Calculated properties

We ran r2SCAN+rVV10 on Mg3CdPo4 (P-43m) and found that its field gradient Vzz (Mg) is -0.092 ×10²¹ V/m², its field gradient's asymmetry (Mg) is 0.00, its quadrupole coupling size (Mg) is 0.443 MHz, its highest NQR line (Mg) is 0.133 MHz, its field gradient Vzz (Cd) is 0.00 ×10²¹ V/m² and its field gradient Vzz (Po) is 21.7 ×10²¹ V/m².
We ran r²SCAN on PdNi15Ti4 (P4/mmm) and found that its field gradient Vzz (Pd) is -1.73 ×10²¹ V/m², its field gradient's asymmetry (Pd) is 0.00, its quadrupole coupling size (Pd) is 27.6 MHz and its highest NQR line (Pd) is 8.27 MHz.
We ran r²SCAN on ZnCo2CaGe2 (P-3m1) and found that its field gradient Vzz (Ca) is -0.50 ×10²¹ V/m², its field gradient's asymmetry (Ca) is 0.00, its quadrupole coupling size (Ca) is 0.496 MHz, its highest NQR line (Ca) is 0.106 MHz, its field gradient Vzz (Co) is 3.36 ×10²¹ V/m² and its field gradient's asymmetry (Co) is 0.00.
We ran r²SCAN on Y3RuAg (C2/m) and found that its field gradient Vzz (Ru) is 13.6 ×10²¹ V/m², its field gradient's asymmetry (Ru) is 0.71, its quadrupole coupling size (Ru) is 151 MHz, its highest NQR line (Ru) is 41.9 MHz, its field gradient Vzz (Ag) is 4.85 ×10²¹ V/m² and its field gradient's asymmetry (Ag) is 0.43.
We ran r2SCAN+U on TiCrO4 (P2/c) and found that its field gradient Vzz (Cr) is -6.78 ×10²¹ V/m², its field gradient's asymmetry (Cr) is 0.30, its quadrupole coupling size (Cr) is 24.6 MHz, its highest NQR line (Cr) is 12.5 MHz, its field gradient Vzz (Ti) is 2.88 ×10²¹ V/m² and its field gradient's asymmetry (Ti) is 0.71.
We ran r²SCAN on CuPd14W (P4/mmm) and found that its field gradient Vzz (W) is -2.59 ×10²¹ V/m², its field gradient's asymmetry (W) is 0.00, its field gradient Vzz (Cu) is 1.28 ×10²¹ V/m², its field gradient's asymmetry (Cu) is 0.00, its quadrupole coupling size (Cu) is 6.81 MHz and its highest NQR line (Cu) is 3.41 MHz.
We ran r²SCAN on In2Pd9Sb (P4/mmm) and found that its field gradient Vzz (In) is 0.51 ×10²¹ V/m², its field gradient's asymmetry (In) is 0.00, its quadrupole coupling size (In) is 9.52 MHz, its highest NQR line (In) is 1.59 MHz, its field gradient Vzz (Sb) is 0.64 ×10²¹ V/m² and its field gradient's asymmetry (Sb) is 0.00.
When CsHICl (Pm) is calculated with r2SCAN+rVV10, the field gradient Vzz (Cl) is 21.2 ×10²¹ V/m², the field gradient's asymmetry (Cl) is 0.08, the quadrupole coupling size (Cl) is 41.9 MHz and the highest NQR line (Cl) is 21.0 MHz.
We ran r2SCAN+rVV10 on C10H14N2O2S (P-1) and found that its field gradient Vzz (S) is 3.77 ×10²¹ V/m², its field gradient's asymmetry (S) is 0.47, its quadrupole coupling size (S) is 6.32 MHz and its highest NQR line (S) is 3.27 MHz.
We ran r²SCAN on Pd3Nb2 (I4/mmm) and found that its field gradient Vzz (Nb) is -0.67 ×10²¹ V/m², its field gradient's asymmetry (Nb) is 0.00, its quadrupole coupling size (Nb) is 5.16 MHz and its highest NQR line (Nb) is 0.860 MHz.
We ran r²SCAN on PaRaO2N (P4/mmm) and found that its field gradient Vzz (Ra) is 15.4 ×10²¹ V/m², its field gradient's asymmetry (Ra) is 0.00, its field gradient Vzz (Pa) is -5.70 ×10²¹ V/m², its field gradient's asymmetry (Pa) is 0.00, its field gradient Vzz (O) is 1.98 ×10²¹ V/m² and its field gradient's asymmetry (O) is 0.38.
We ran r2SCAN+rVV10 on ScTlCs2I6 (R-3) and found that its field gradient Vzz (Cs) is 2.14 ×10²¹ V/m², its field gradient's asymmetry (Cs) is 0.00, its quadrupole coupling size (Cs) is 0.177 MHz, its highest NQR line (Cs) is 0.038 MHz, its field gradient Vzz (Tl) is 4.43 ×10²¹ V/m² and its field gradient's asymmetry (Tl) is 0.00.
When Sn5InLa2 (Pbam) is calculated with r²SCAN, the field gradient Vzz (In) is 7.89 ×10²¹ V/m², the field gradient's asymmetry (In) is 0.09, the quadrupole coupling size (In) is 147 MHz and the highest NQR line (In) is 24.5 MHz.
When Y4CO2N (I4/mmm) is calculated with r²SCAN, the field gradient Vzz (C) is 0.03 ×10²¹ V/m², the field gradient Vzz (O) is -1.48 ×10²¹ V/m², the field gradient's asymmetry (O) is 0.00, the quadrupole coupling size (O) is 0.917 MHz, the highest NQR line (O) is 0.275 MHz and the field gradient Vzz (N) is 0.73 ×10²¹ V/m².
When Hg2SIBr (C2/m) is calculated with r2SCAN+rVV10, the field gradient Vzz (S) is -11.0 ×10²¹ V/m², the field gradient's asymmetry (S) is 0.39, the quadrupole coupling size (S) is 18.5 MHz, the highest NQR line (S) is 9.46 MHz, the field gradient Vzz (I) is 47.8 ×10²¹ V/m² and the field gradient's asymmetry (I) is 0.51.
When RhLa3Se2 (I4/mmm) is calculated with r2SCAN+rVV10, the field gradient Vzz (Rh) is 21.0 ×10²¹ V/m², the field gradient's asymmetry (Rh) is 0.00, the field gradient Vzz (Se) is -2.60 ×10²¹ V/m² and the field gradient's asymmetry (Se) is 0.00.
When KPI3 (P-1) is calculated with r2SCAN+rVV10, the field gradient Vzz (K) is 0.52 ×10²¹ V/m², the field gradient's asymmetry (K) is 0.95, the quadrupole coupling size (K) is 0.757 MHz, the highest NQR line (K) is 0.431 MHz, the field gradient Vzz (P) is -10.5 ×10²¹ V/m² and the field gradient's asymmetry (P) is 0.35.
When NpK2S4 (I4/mmm) is calculated with r2SCAN+rVV10, the field gradient Vzz (K) is -0.46 ×10²¹ V/m², the field gradient's asymmetry (K) is 0.00, the quadrupole coupling size (K) is 0.674 MHz and the highest NQR line (K) is 0.337 MHz.
When Zn4Au2Y (P42/mnm) is calculated with r²SCAN, the field gradient Vzz (Y) is 4.33 ×10²¹ V/m², the field gradient's asymmetry (Y) is 0.58, the field gradient Vzz (Zn) is 3.85 ×10²¹ V/m², the field gradient's asymmetry (Zn) is 0.18, the quadrupole coupling size (Zn) is 11.4 MHz and the highest NQR line (Zn) is 3.39 MHz.
When PbBiO2Br (lead bismuth oxybromide) (Cmcm) is calculated with r²SCAN, the field gradient Vzz (Pb) is -8.03 ×10²¹ V/m², the field gradient's asymmetry (Pb) is 0.44, the field gradient Vzz (Bi) is -32.4 ×10²¹ V/m², the field gradient's asymmetry (Bi) is 0.24, the quadrupole coupling size (Bi) is 330 MHz and the highest NQR line (Bi) is 54.8 MHz.
When CoFe4Ti5 (P4/mmm) is calculated with r²SCAN, the field gradient Vzz (Co) is -0.18 ×10²¹ V/m², the field gradient's asymmetry (Co) is 0.00, the quadrupole coupling size (Co) is 1.84 MHz and the highest NQR line (Co) is 0.394 MHz.
We ran r²SCAN on ScAlB2O6 (R-3) and found that its field gradient Vzz (Sc) is -2.66 ×10²¹ V/m², its field gradient's asymmetry (Sc) is 0.00, its quadrupole coupling size (Sc) is 14.2 MHz, its highest NQR line (Sc) is 3.04 MHz, its field gradient Vzz (Al) is -0.32 ×10²¹ V/m² and its field gradient's asymmetry (Al) is 0.00.
We ran r²SCAN on KSi2O3N (P6322) and found that its field gradient Vzz (O) is 8.73 ×10²¹ V/m², its field gradient's asymmetry (O) is 0.36, its quadrupole coupling size (O) is 5.40 MHz, its highest NQR line (O) is 1.58 MHz, its field gradient Vzz (N) is 3.45 ×10²¹ V/m² and its field gradient's asymmetry (N) is 0.00.
We ran r2SCAN+rVV10 on Tl3Sc2CrTe6 (C2/m) and found that its field gradient Vzz (Sc) is -0.17 ×10²¹ V/m², its field gradient's asymmetry (Sc) is 0.02, its quadrupole coupling size (Sc) is 0.911 MHz, its highest NQR line (Sc) is 0.195 MHz, its field gradient Vzz (Cr) is -0.47 ×10²¹ V/m² and its field gradient's asymmetry (Cr) is 0.61.